Calculated properties

Task: estimate the DFT-r2SCAN result for Zn3HfNbN5 (space group No. 4).
Answer: unit-cell volume 257.4 Å³, number of atoms in the cell 20 and volume per atom 12.87 Å³

Q: What does PBE+D4 give for CsRbNa2H4O4 (space group Cm)?
A: The unit-cell volume (24 atoms) is 424.4 Å³.

Q: What does MS1 give for Pb2FeAsO6 (space group No. 225) (remark: not the ground state)?
A: The unit-cell volume (Z = 4) is 476.0 Å³.

Q: What does DFT-r2SCAN give for In3Ga3Sb5As (space group Cm)?
A: The unit cell volume (Z = 2) is 740.1 Å³ and the volume per atom is 30.84 Å³.

Task: estimate the DFT-r2SCAN result for rock-salt calcium sulfide (space group No. 225).
Answer: conventional cell volume 184.8 Å³ and number of formula units Z 4

Task: estimate the r2SCAN+U result for lanthanum cobalt manganite (space group No. 12).
Answer: conventional cell volume (20 atoms) 235.8 Å³

Q: What does PET-OMat-S+D3(BJ) (machine-learned potential) give for ScAlN2 (space group No. 12)?
A: The volume of the conventional unit cell is 235.4 Å³ and the number of formula units Z is 6.

Task: estimate the rev-vdW-DF2 result for TiMoSeTe3 (space group P3m1).
Answer: volume of the unit cell (Z = 1) 149.4 Å³

Q: What does DFT-r2SCAN give for MgNi2O4 (space group No. 88)?
A: The unit cell volume is 276.2 Å³, the number of atoms in the cell is 28 and the volume per atom is 9.864 Å³.

Task: estimate the r2SCAN+SOC result for HfTi2Al4 (space group No. 139).
Answer: unit cell volume (Z = 2) 237.0 Å³ and volume per atom 16.93 Å³

Task: estimate the DFT-r2SCAN result for K4Ni(N3)6·2H2O (space group No. 2).
Answer: cell volume V (Z = 2) 780.7 Å³

Task: estimate the HISS result for fluorite-type nickel disilicide.
Answer: cell volume 152.7 Å³ and number of atoms in the cell 12

Q: What does DFT-r2SCAN give for La2MnAuC (space group No. 123)?
A: The conventional cell volume is 111.8 Å³ and the number of formula units Z is 1.

Task: estimate the MS2 result for Au3AgIn5 (space group No. 119).
Answer: unit cell volume 403.4 Å³, number of formula units Z 2 and volume per atom 22.41 Å³

Q: What does DFT-PBEsol give for Rb2CaSn (space group Cmcm)?
A: The unit-cell volume is 791.4 Å³, the number of atoms in the cell is 16 and the volume per atom is 49.46 Å³.

Q: What does DFT-r2SCAN give for ScTaC2 (space group R-3m)?
A: The conventional cell volume (hexagonal axes, Z = 3) is 140.4 Å³.

Task: estimate the SevenNet-0 (machine-learned potential) result for SnZr2GeO8 (space group No. 25).
Answer: unit cell volume (12 atoms) 137.0 Å³

Q: What does PET-OMAD-S (machine-learned potential) give for In5P3As2 (space group No. 119)?
A: The unit cell volume is 530.1 Å³, the number of formula units Z is 2 and the volume per atom is 26.50 Å³.

Task: estimate the DFT-r2SCAN result for Nb7As4 (space group No. 12).
Answer: unit-cell volume 750.2 Å³ and number of atoms in the cell 44

Q: What does DFT-r2SCAN give for BaZrO3 (space group Cmmm)?
A: The unit cell volume is 305.2 Å³ and the number of formula units Z is 4.

Task: estimate the SevenNet-l3i5 (machine-learned potential) result for CuPt (space group No. 51).
Answer: unit-cell volume (4 atoms) 55.28 Å³

Task: estimate the SevenNet-l3i5+D3(BJ) (machine-learned potential) result for Mg2BrCl3 (space group No. 12).
Answer: volume of the conventional unit cell 564.9 Å³ and number of formula units Z 4

Task: estimate the DFT-r2SCAN result for Zr2RuPd (space group No. 123).
Answer: volume of the unit cell 71.76 Å³ and number of atoms in the cell 4

Task: estimate the DFT-r2SCAN result for HfAuF6 (space group No. 148).
Answer: conventional cell volume (hexagonal axes, 24 atoms) 367.2 Å³

Q: What does r2SCAN+U give for MnTiGeO6 (space group P42nm)?
A: The unit-cell volume is 174.6 Å³ and the number of atoms in the cell is 18.

Task: estimate the DFT-r2SCAN result for YCuSe2 (space group No. 12).
Answer: volume of the unit cell 370.8 Å³ and number of atoms in the cell 16

Task: estimate the DFT-r2SCAN result for Ga3AlP3As (space group R3m).
Answer: unit-cell volume (hexagonal axes) 501.8 Å³ and number of atoms in the cell 24

Q: What does DFT-r2SCAN give for Mg(BF4)F (space group No. 15)?
A: The unit cell volume is 325.4 Å³, the number of formula units Z is 4 and the volume per atom is 11.62 Å³.

Task: estimate the DFT-r2SCAN result for Lu5SbTe5 (space group No. 12).
Answer: volume of the unit cell (22 atoms) 655.4 Å³

Q: What does r2SCAN+D3(BJ)-ATM give for LiScTe2 (space group No. 164)?
A: The volume of the unit cell (Z = 1) is 101.7 Å³.

Q: What does r2SCAN+rVV10 give for CuMgMnPtSe4 (space group No. 2)?
A: The unit cell volume (Z = 2) is 315.5 Å³.

Q: What does DFT-r2SCAN give for CuBSeS (space group No. 9)?
A: The volume of the conventional unit cell is 246.7 Å³ and the number of atoms in the cell is 16.